Calculated properties

r2SCAN+rVV10 with HSE06 band edges run on GaK₆Na₃Sb₄ (P6₃/mmc), Mg-on-Ga substitution, at the defect's most favorable μ limit (remark: further charges may be stable) finished: formation energy with Fermi level at valence band top (charge +1) = 0.85 eV, formation energy with Fermi level at valence band top (charge 0) = 0.50 eV, formation energy with Fermi level at valence band top (charge -1) = 1.27 eV
r2SCAN with HSE06 band edges run on FPSrZn (P4/nmm), O-on-F substitution, at the defect's most favorable μ limit finished: formation energy with Fermi level at valence band top (charge 0) = 1.58 eV, formation energy with Fermi level at valence band top (charge -1) = 1.63 eV
r2SCAN+rVV10 with HSE06 band edges run on CuGeLa₃Se₇ (P6₃), H at an interstitial site, at the defect's most favorable μ limit (remark: further charges may be stable) finished: formation energy with Fermi level at valence band top (charge +1) = 0.81 eV, formation energy with Fermi level at valence band top (charge -1) = 2.89 eV
r2SCAN+rVV10 with HSE06 band edges run on AlCuHg₂Te₄ (Pmn2₁), Si-on-Al substitution, at the defect's most favorable μ limit finished: formation energy with Fermi level at valence band top (charge +1) = 0.04 eV, formation energy with Fermi level at valence band top (charge -1) = 1.81 eV, formation energy with Fermi level at valence band top (charge -2) = 3.48 eV
r2SCAN with HSE06 band edges run on B₂BeNa₂O₅ (C2/c), O self-interstitial, at the defect's most favorable μ limit finished: formation energy with Fermi level at valence band top (charge +1) = 2.17 eV, formation energy with Fermi level at valence band top (charge 0) = 2.55 eV, formation energy with Fermi level at valence band top (charge -1) = 5.54 eV, formation energy with Fermi level at valence band top (charge -2) = 8.97 eV
r2SCAN with HSE06 band edges run on AlGaP₂ (P4̄m2), C-on-P substitution, at the defect's most favorable μ limit finished: formation energy with Fermi level at valence band top (charge 0) = 2.35 eV, formation energy with Fermi level at valence band top (charge -1) = 2.41 eV
r2SCAN with HSE06 band edges run on MgS (F-43m), Cl on S's site, in the growth that favours it most (remark: further charges may be stable) finished: formation energy with Fermi level at valence band top (charge +1) = -2.56 eV, formation energy with Fermi level at valence band top (charge -1) = 6.84 eV
r2SCAN with HSE06 band edges run on O₈SiZr₃ (I4̄2m), Zr self-interstitial, at the defect's most favorable μ limit (remark: further charges may be stable) finished: formation energy with Fermi level at valence band top (charge +5) = -10.37 eV, formation energy with Fermi level at valence band top (charge +3) = -6.45 eV, formation energy with Fermi level at valence band top (charge +2) = -3.40 eV, formation energy with Fermi level at valence band top (charge +1) = 1.26 eV, formation energy with Fermi level at valence band top (charge 0) = 6.10 eV
r2SCAN with HSE06 band edges run on Ca2PdO4 (Pbam), Ca vacancy, in equilibrium with the phases into which the crystal would decompose finished: formation energy with Fermi level at valence band top (charge +2) = 4.48 eV, formation energy with Fermi level at valence band top (charge 0) = 3.93 eV, formation energy with Fermi level at valence band top (charge -1) = 4.16 eV, formation energy with Fermi level at valence band top (charge -2) = 5.13 eV
r2SCAN with HSE06 band edges run on ErKO₂ (R3̄m), Mg-on-Er substitution, at the defect's most favorable μ limit finished: formation energy with Fermi level at valence band top (charge +1) = 1.23 eV, formation energy with Fermi level at valence band top (charge 0) = 1.36 eV, formation energy with Fermi level at valence band top (charge -1) = 2.58 eV
r2SCAN+rVV10 with HSE06 band edges run on BiGaIn₂S₆ (P2₁/m), In vacancy, crystallographic site 2e at (0.24, 0.25, 0.78), synthesis conditions most favoring the defect finished: formation energy with Fermi level at valence band top (charge +3) = -0.18 eV, formation energy with Fermi level at valence band top (charge +2) = 0.43 eV, formation energy with Fermi level at valence band top (charge +1) = 0.49 eV, formation energy with Fermi level at valence band top (charge 0) = 2.34 eV, formation energy with Fermi level at valence band top (charge -1) = 3.21 eV, formation energy with Fermi level at valence band top (charge -3) = 5.95 eV
r2SCAN with HSE06 band edges run on Ca₃Hf₄O₁₂Sr (Pm), Li-on-Ca substitution, Wyckoff position 1b at (0.98, 0.5, 0.91), most favourable chemical potential limit for the defect finished: formation energy with Fermi level at valence band top (charge +2) = 1.02 eV, formation energy with Fermi level at valence band top (charge 0) = 1.97 eV, formation energy with Fermi level at valence band top (charge -1) = 2.99 eV
r2SCAN with HSE06 band edges run on α-aluminum oxide, H at an interstitial site, at the defect's most favorable μ limit finished: formation energy with Fermi level at valence band top (charge +1) = -1.54 eV, formation energy with Fermi level at valence band top (charge 0) = 4.38 eV, formation energy with Fermi level at valence band top (charge -1) = 9.48 eV
r2SCAN+rVV10 with HSE06 band edges run on CuS₃Sb (R3̄), Cu vacancy, at the defect's most favorable μ limit finished: formation energy with Fermi level at valence band top (charge 0) = 0.63 eV, formation energy with Fermi level at valence band top (charge -1) = 1.48 eV
r2SCAN+rVV10 with HSE06 band edges run on Al₂As₄Sr₃ (C2/c), Se-on-As substitution, at (0.16, 0.08, 0.57), Wyckoff 8f, defect E_form minimized over allowed chemical potentials finished: formation energy with Fermi level at valence band top (charge +1) = 0.02 eV, formation energy with Fermi level at valence band top (charge 0) = 1.76 eV
r2SCAN with HSE06 band edges run on skutterudite cobalt triphosphide, Co vacancy, at the defect's most favorable μ limit (remark: further charges may be stable) finished: formation energy with Fermi level at valence band top (charge 0) = 2.55 eV, formation energy with Fermi level at valence band top (charge -1) = 2.56 eV, formation energy with Fermi level at valence band top (charge -2) = 2.59 eV, formation energy with Fermi level at valence band top (charge -3) = 2.66 eV
r2SCAN with HSE06 band edges run on InSiO3 (P-31m), Si vacancy, in the growth that favours it most (remark: further charges may be stable) finished: formation energy with Fermi level at valence band top (charge +1) = 11.61 eV, formation energy with Fermi level at valence band top (charge 0) = 12.05 eV, formation energy with Fermi level at valence band top (charge -1) = 12.98 eV, formation energy with Fermi level at valence band top (charge -2) = 14.71 eV, formation energy with Fermi level at valence band top (charge -3) = 16.95 eV, formation energy with Fermi level at valence band top (charge -4) = 19.52 eV
r2SCAN with HSE06 band edges run on Zn4SeS3 (R3m), interstitial H, in the growth that favours it most finished: formation energy with Fermi level at valence band top (charge +1) = 0.82 eV, formation energy with Fermi level at valence band top (charge -1) = 4.17 eV
r2SCAN with HSE06 band edges run on La₄O₁₂Zr₃ (P1), La-on-Zr antisite, Wyck. 1a, frac. coords. 0.84 0.7 0.46, most defect-favoring growth limit (remark: further charges may be stable) finished: formation energy with Fermi level at valence band top (charge +1) = -0.33 eV, formation energy with Fermi level at valence band top (charge -1) = 1.64 eV
r2SCAN with HSE06 band edges run on BaO₉Si₄ (P6̄c2), Cl-on-O substitution, 12l site at (0.11, 0.44, 0.11), under the defect's most favorable growth conditions finished: formation energy with Fermi level at valence band top (charge 0) = 4.21 eV, formation energy with Fermi level at valence band top (charge -1) = 8.23 eV
r2SCAN+rVV10 with HSE06 band edges run on PtOF2 (Pca21), interstitial Li, in equilibrium with the phases into which the crystal would decompose (remark: further charges may be stable) finished: formation energy with Fermi level at valence band top (charge +1) = -1.17 eV
r2SCAN+rVV10 with HSE06 band edges run on BiSbTe₃ (R3m), Te self-interstitial, at the defect's most favorable μ limit (remark: further charges may be stable) finished: formation energy with Fermi level at valence band top (charge 0) = 1.78 eV, formation energy with Fermi level at valence band top (charge -1) = 2.68 eV, formation energy with Fermi level at valence band top (charge -2) = 3.19 eV
r2SCAN with HSE06 band edges run on strontium orthogermanate (Sr₂GeO₄) (Pna2₁), As-on-Ge substitution, Wyck. 4a, frac. coords. 0.02 0.27 0.65, most defect-favoring growth limit finished: formation energy with Fermi level at valence band top (charge +1) = -3.45 eV, formation energy with Fermi level at valence band top (charge -1) = 4.38 eV
r2SCAN with HSE06 band edges run on SrCa5S6 (C2/m), Sr on Ca's site, site 4g at 0 0.33 0, in the growth that favours it most finished: formation energy with Fermi level at valence band top (charge 0) = 0.09 eV